We ran PBEsol on LiLuTl2 [P4/mmm] and found that its logarithmic mean energy of the phonons that couple, with spin-orbit coupling is 7.0 meV, its London penetration depth without defects, with spin-orbit coupling is 45 nm, its coherence length without defects, with spin-orbit coupling is 1734 nm and its product of λ and the phonons' mean square energy, with spin-orbit coupling is 55 meV².